Computed values

Crystal; Space group; Method; Result
hexagonal boron nitride (BN); P6_3/mmc, No. 194; DFT (PBE); energy difference ΔE with respect to the zincblende phase 1767 meV atom⁻¹
tetragonal K2Ba4AuBi3; I4/mmm, No. 139; HSE06 hybrid DFT; "calculated E_g (direct) 1.10 eV; density 5.36 g/cm^3"